crystal; method; remark; Schottky barrier to the conduction band [eV]; Schottky barrier to the valence band [eV]
NbB2 in contact with ZnSe(001); r²SCAN with HSE06 band edges; "this method failed a lab check: a barrier's change between two contacts on one III–V crystal; this method failed a lab check: a barrier's change between two nitrides or other such compounds on Si or Ge"; 1.16; 1.13
Fd-3m LuIr2(110)/P63mc AlN(11-20) contact; r²SCAN+rVV10 with HSE06 band edges; this method failed a lab check: a barrier's change between two metals on one substrate; 2.82; 2.82